When KSc2CrF10 (space group Pmma) is calculated with r²SCAN, the net magnetic moment is 0.00 μB per formula unit. When Li2CuW2O8 (space group P-1) is calculated with PW91 (remark: other calculations of this phase find no net moment), the net magnetic moment is 1.00 μB per formula unit. When LiRhSeS (space group R3m) is calculated with r²SCAN, the net magnetic moment is 0.00 μB per formula unit. We ran HSE06+D3 on Pb23CdO24 (space group Amm2) and found that its net magnetic moment is 0.00 μB per formula unit. When calcium niobium oxynitride (CaNbO2N) (space group Cc) is calculated with r2SCAN+rVV10, the net magnetic moment is 0.00 μB per formula unit. When CuInTe2 (space group I-42d) is calculated with HSE06+D3, the net magnetic moment is 0.00 μB per formula unit. When Ni6Pd5Pt (space group Immm) is calculated with r²SCAN, the net magnetic moment is 7.50 μB per formula unit. When Hf3ZrCr2Mn6 (space group R3m) is calculated with LDA (remark: another spin order may be lower), the net magnetic moment is 2.78 μB per formula unit. We ran r2SCAN+rVV10 on Zn2OSe (space group I-42d) and found that its net magnetic moment is 0.00 μB per formula unit. We ran r2SCAN+rVV10 on Ge3Se5F2 (space group P-1) and found that its net magnetic moment is 0.00 μB per formula unit. We ran PBE on K2CaBi3 (space group P63/mmc) and found that its net magnetic moment is 0.00 μB per formula unit. When Cu2Mg2Se3 (space group R-3m) is calculated with HSE06+D3, the net magnetic moment is 0.00 μB per formula unit. When KMg3In2 (space group P6/mmm) is calculated with r²SCAN, the net magnetic moment is 0.00 μB per formula unit. We ran r²SCAN on Ba3Th2PuN6 (space group C2/m) and found that its net magnetic moment is 4.00 μB per formula unit. When CaPb2 (space group I41/amd) is calculated with r²SCAN, the net magnetic moment is 0.00 μB per formula unit. When CaFeO2 (space group P4/mmm) is calculated with r²SCAN (remark: other calculations of this phase find no net moment), the net magnetic moment is 3.56 μB per formula unit.